First-principles data

Compound, Space group, Theory, Vibrational free energy (50 K) [meV/atom], Vibrational free energy (100 K) [meV/atom], Vibrational free energy (200 K) [meV/atom], Vibrational free energy (298 K) [meV/atom], Vibrational free energy (600 K) [meV/atom], Vibrational free energy (1000 K) [meV/atom]
AlSbO₄, Cmmm, r²SCAN, 84, 83, 78, 67, 2, -138
MgMnF₄, P2₁/c, r2SCAN+U, 52, 51, 40, 21, -77, -263
C₁₃H₉CoNO₅, C2/c, r2SCAN+rVV10, 191, 190, 184, 175, 127, 24
La2HfO5, Pnma, r²SCAN, 53, 51, 38, 17, -86, -280
NaCl-type LuBi, -, r2SCAN+rVV10, 15, 7, -25, -69, -249, -547
BiSbTe₃, P2/m, r2SCAN+rVV10, 14, 4, -30, -76, -263, -570
BaSi(PO₄)₂, C2/m, r²SCAN, 98, 97, 90, 77, 9, -131
ZnSiF₆, R-3, r²SCAN, 68, 67, 57, 41, -45, -213
B1 YSe, -, r²SCAN, 24, 19, -4, -38, -188, -446
Zr₅Pb₃Si, P6₃/mcm, r²SCAN, 27, 23, 1, -32, -177, -428
Cu₂CdGeSe₂S₂, Fmm2, r²SCAN, 31, 26, 5, -27, -167, -412
MnTe, F-43m, r2SCAN+rVV10, 22, 15, -13, -52, -216, -493
BaCrSn₂F₈, P-1, r2SCAN+U+rVV10, 39, 36, 19, -8, -132, -354
SrCa₅Te₆, C2/m, r2SCAN+rVV10, 22, 16, -10, -47, -205, -474
MgInGaSe₄, I-4, r2SCAN+rVV10, 29, 24, 2, -30, -173, -421
GaTeS₃, P2₁/c, r2SCAN+rVV10, 36, 31, 11, -19, -152, -388
Rb2GeSi3O9, P63/m, r²SCAN, 85, 84, 75, 59, -20, -178
Li₂C₂O₂N₈·4H₂O, P-1, r2SCAN+rVV10, 176, 175, 169, 159, 103, -12
Sr₁₀FeRu₄O₂₀, I4/m, r2SCAN+U, 53, 51, 39, 18, -84, -277
CuC₄N₂H₄Cl₂, C2/m, r2SCAN+rVV10, 174, 172, 165, 152, 91, -31
dolomite-type BaSn(BO₃)₂, -, r²SCAN, 94, 92, 83, 67, -11, -166
Ba6N2Te3, R-3c, r2SCAN+rVV10, 21, 13, -17, -58, -227, -511
Y₂WO₆, P2₁2₁2₁, r²SCAN, 67, 65, 56, 39, -48, -219
cubic Zr₂C, Fd-3m, r²SCAN, 56, 55, 44, 25, -71, -256
Rb₃Au₃Sb₂, R-3m, r2SCAN+rVV10, 11, -1, -40, -91, -293, -620
CoFeGe2O6, C2/c, r2SCAN+U, 71, 70, 61, 46, -36, -200
Li₂PdGa, F-43m, r²SCAN, 43, 40, 25, 0.0, -117, -330
Pr4Si3S12, R3c, r²SCAN, 44, 40, 24, -1, -119, -334
CaCu₃Ga₂Sb₂O₁₂, Pn-3, r²SCAN, 68, 67, 59, 44, -38, -202
Mn2TiS4, Cm, r²SCAN, 37, 34, 19, -7, -128, -346
Rb₄MgCdPb₂, C2/m, r²SCAN, 10, -2, -43, -95, -301, -635
hexagonal graphite (C), -, r2SCAN+rVV10, 174, 174, 172, 168, 137, 56